Computed values

We ran r²SCAN on the niobium nickel germanide Nb4NiGe in P4/mcc and found that its unscreened plasma energy of free electrons is 2.52 eV, its least unscreened plasma energy over polarisations is 2.08 eV, its lowest plasmon is 19.18 eV, its sunlight absorbed by an opaque piece is 40 %, its daylight through a 10 nm film is 17 % and its width of hyperbolic range is 0.00 eV.